First-principles data

PBE gives UB₂ (uranium diboride) (P6/mmm) a unit-cell volume (3 atoms) of 33.12 Å³.
r2SCAN+rVV10 predicts that BiInS₂ (P6₃/mmc) has a cell volume (Z = 2) of 202.9 Å³.
r2SCAN predicts that CaZn7O8 (P3m1) has a volume of the conventional unit cell of 199.7 Å³ and a number of formula units Z of 1.
LC-ωPBE predicts that In₂AsBi (I-42d) has a volume of the conventional unit cell (16 atoms) of 490.0 Å³.
PBEsol gives SnHgSe₂ (R-3m) a unit cell volume (hexagonal axes) of 291.2 Å³, a number of atoms in the cell of 12 and a volume per atom of 24.26 Å³.
PET-OMAD-S (machine-learned potential) gives Ag₄Cl₂IBr (I-4) a cell volume of 452.7 Å³ and a number of formula units Z of 2.
HSE06 gives YCuTe₂ (P3m1) a volume of the conventional unit cell (Z = 1) of 114.0 Å³.
r2SCAN+rVV10 gives WSeS (tungsten sulfoselenide) (P-3m1) a cell volume (Z = 2) of 116.2 Å³.
r2SCAN gives Sc6In2N (Fm-3m) a cell volume (36 atoms) of 730.4 Å³.
PBEsol predicts that Li₃As (lithium arsenide) (P6₃/mmc) has a unit-cell volume of 127.9 Å³ and a number of formula units Z of 2.
r2SCAN predicts that CdZn₂HgSe₃Te (Cc) has a unit cell volume of 873.9 Å³, a number of formula units Z of 4 and a volume per atom of 27.31 Å³.
r2SCAN gives MgHg₃ (Pm-3m) a unit-cell volume of 89.00 Å³ and a number of formula units Z of 1.
r2SCAN predicts that BaRuRhP₂ (I-4m2) has a unit cell volume (10 atoms) of 199.4 Å³.
r2SCAN gives Ag3SbO4 (C2221) a cell volume (Z = 8) of 887.7 Å³.
SevenNet-l3i5 (machine-learned potential) predicts that CrFeAl (I4mm) (remark: doubtful: it relaxed to a cell whose proportions differ from the given one's by over 8%) has a volume of the unit cell (Z = 2) of 71.79 Å³ and a volume per atom of 11.96 Å³.
LAK gives In₂Al₂SbAs₃ (P-4m2) a cell volume of 225.3 Å³ and a number of atoms in the cell of 8.
LDA gives Sc2Se3 (R-3m) a cell volume V (hexagonal axes, Z = 3) of 339.4 Å³.
r2SCAN gives Cd3MgS3Te (Amm2) a volume of the conventional unit cell (16 atoms) of 348.6 Å³.
PET-MAD-S 1.6 (machine-learned potential) predicts that K2WCl6 (Fm-3m) has a volume of the unit cell (Z = 4) of 922.4 Å³.
SOGGA predicts that Sr₂ZnCd₃Ge₂Si₂ (C2) has a cell volume (20 atoms) of 428.5 Å³ and a volume per atom of 21.43 Å³.
PBEsol gives chalcopyrite silver indium telluride a conventional cell volume (Z = 4) of 528.1 Å³ and a volume per atom of 33.01 Å³.
vdW-DF predicts that NaReO4 (I41/amd) has a cell volume of 420.9 Å³, a number of formula units Z of 4 and a volume per atom of 17.54 Å³.
HSE06 predicts that BeCdSnO₄ (I-4) has a cell volume V (14 atoms) of 189.1 Å³.
r2SCAN predicts that B1 table salt has a volume of the conventional unit cell (8 atoms) of 176.3 Å³ and a volume per atom of 22.04 Å³.
rVV10 predicts that Sc₄Te₃Se (Cmmm) has a unit-cell volume of 399.5 Å³ and a number of formula units Z of 2.
PBE gives HgCo₂S₂ (I4/mmm) a unit-cell volume of 227.0 Å³ and a number of formula units Z of 2.
r2SCAN predicts that Pb₂SiGe₃ (Cm) has a cell volume of 333.2 Å³ and a number of formula units Z of 2.
LDA gives NbAuAl2 (P4/mmm) a cell volume of 63.22 Å³ and a number of formula units Z of 1.
optB88-vdW gives WP (tungsten phosphide) (P-6m2) a unit-cell volume of 29.61 Å³, a number of formula units Z of 1 and a volume per atom of 14.80 Å³.
r2SCAN gives BaMnTeO₆ (P312) a conventional cell volume (Z = 1) of 131.7 Å³.
r2SCAN gives In₃TaO₇ (P-1) a unit cell volume of 271.5 Å³ and a number of atoms in the cell of 22.
r2SCAN gives Cu₃Mn₅O₁₂ (Immm) a cell volume of 367.6 Å³ and a number of formula units Z of 2.